SnZnSb2 (space group I-42d, #122), Pb atom occupying a Zn lattice site, 1/10 substitution by TPSSh (remark: doubtful) → total spin moment per cell 0.000 Bohr magnetons
SrS2 (space group C2/c, #15), neutral missing Sr atom, supercell of 24 atoms by PBEsol (remark: doubtful) → total spin moment per cell 0.455 Bohr magnetons, maximum local spin moment 0.032 Bohr magnetons
Al4In3As7 (space group Cm, #8), O atom occupying an As lattice site (site 1 of 7), 1/21 substitution by r2SCAN (remark: doubtful: the moment doesn't fit the electron count, so bands are partly filled on this k-mesh) → total spin moment per cell 0.875 Bohr magnetons, maximum local spin moment 0.179 Bohr magnetons
HfCr2CaO6 (space group R3, #146), neutral missing Cr atom (site 2 of 2), supercell of 40 atoms by r2SCAN → total spin moment per cell 0.000 Bohr magnetons, maximum local spin moment 2.487 Bohr magnetons